Computed values

According to r2SCAN, Ho5Ir4Si10 (space group P4/mbm) has a volume of 17.6 Å3/atom.

At the r2SCAN level, MoLu2O5 (space group No. 2) shows a volume of 12.4 Å3/atom.

According to r2SCAN, Bi2CaSr2 (space group No. 36) (+2% isotropic strain within the (001) plane) (remark: doubtful: it relaxed to a cell whose proportions differ from the given one's by over 8%) has a volume of 39.4 Å3/atom.

At the HSE06+D3 level, B3 BeSe shows a volume of 16.4 Å3/atom.